First-principles data

compound; space group; theory; intrinsic coercive electric field Ec [MV/cm]; ideal switching-to-depolarizing field ratio Esw/E_dep (E_dep = P/ε_0) [%]
Li3SbS4; Pmn2_1; a switching path (energies and Berry phases in r²SCAN+rVV10); 34.2; 5.19